DFT results

B20 PdGa (100) deposited on orthorhombic indium(I) bromide (010)
functional: r2SCAN+rVV10
remark: this method failed a lab check: work of separation
work of separation: 0.68 J/m²

monoclinic tantalum diarsenide (10-1) deposited on orthorhombic SrCaSn (001)
functional: r2SCAN+rVV10
remark: this method failed a lab check: work of separation
work of separation: 1.55 J/m²

orthorhombic InGaN₂ (010) [wurtzite (10-10)] deposited on 4H silicon carbide (11-20)
functional: r2SCAN+rVV10
work of separation: 2.75 J/m²
shortest distance across: 1.58 Å
interface dipole: -0.84 eV

orthorhombic lead zirconate (001) deposited on orthorhombic strontium zirconate (010)
functional: r2SCAN+rVV10
work of separation: 2.78 J/m²
shortest distance across: 2.07 Å
interface dipole: 1.68 eV

orthorhombic ruthenium diboride (001) deposited on cubic cadmium selenide (110)
functional: r2SCAN+rVV10
remark: this method failed a lab check: work of separation
work of separation: 1.37 J/m²

L10 platinum manganese (001) deposited on tetragonal BaNb₄O₆ (001)
functional: r2SCAN+rVV10
work of separation: 2.12 J/m²
shortest distance across: 2.08 Å
contact potential: 1.07 eV

cubic holmium monotelluride (100) deposited on orthorhombic indium phosphate (112)
functional: r2SCAN+rVV10
remark: this method failed a lab check: work of separation
work of separation: 1.79 J/m²

Pm-3m FeCo(110) on Pnma BaH2(100)
functional: r2SCAN+rVV10
remark: this method failed a lab check: work of separation
work of separation: 1.82 J/m²

P-3m1 PtSe2(0001) on C2/m TaTe2(20-1)
functional: r2SCAN+rVV10
work of separation: 0.380 J/m²
shortest distance across: 3.52 Å
contact potential: 0.0102 eV

kesterite Cu₂ZnGeTe₄ (100) deposited on post-perovskite CaPtO₃ (011)
functional: r2SCAN+rVV10
work of separation: 1.46 J/m²
shortest distance across: 1.94 Å
interface dipole: -0.13 eV

cubic nickel monoaluminide (110) deposited on chalcopyrite silver gallium telluride (110)
functional: r2SCAN+rVV10
remark: this method failed a lab check: work of separation
work of separation: 1.24 J/m²

I4/mcm W5Si3(100) on Fd-3m TiW(100) [bcc (100)]
functional: r2SCAN+rVV10
work of separation: 4.18 J/m²
shortest distance across: 2.43 Å
contact potential: 0.554 eV

orthorhombic scandium(III) telluride (001) deposited on tetragonal silver indium selenide (110)
functional: r2SCAN+rVV10
work of separation: 0.86 J/m²
shortest distance across: 2.74 Å
interface dipole: -0.19 eV

P63/mmc Ru(10-11) on P63/mmc Os(10-11), fit 3
functional: r2SCAN+rVV10
work of separation: 7.75 J/m²
shortest distance across: 2.64 Å
contact potential: -0.362 eV

anti-ThCr2Si2-type La₂BiO₂ (103) deposited on tetragonal magnesium fluoride (100)
functional: r2SCAN+rVV10
remark: this method failed a lab check: work of separation
work of separation: 0.89 J/m²

hexagonal cadmium sulfide (11-20) deposited on rhombohedral magnesium cyanamide (01-12)
functional: r2SCAN+rVV10
work of separation: 0.59 J/m²
shortest distance across: 2.43 Å
interface dipole: 0.70 eV